Calculated properties

* HgK4P2 in R-3m: vdW-DF-cx unit cell volume (hexagonal axes, 21 atoms) 716.2 Å³, volume per atom 34.10 Å³
* AgBiSn2Se4 in C2/m: HSEsol volume of the conventional unit cell (Z = 2) 403.0 Å³
* Mg3Sb2 in Pn-3m: r2SCAN meta-GGA cell volume V (10 atoms) 290.0 Å³, volume per atom 29.00 Å³
* InScLu2O in P4/mmm: optB88-vdW conventional cell volume 95.89 Å³, number of atoms in the cell 5, volume per atom 19.18 Å³